- monoclinic C20H12Cl2N4O4 (No. 9): rVV10 mean distance from the Cl site to its first shell of neighbours 1.747 Å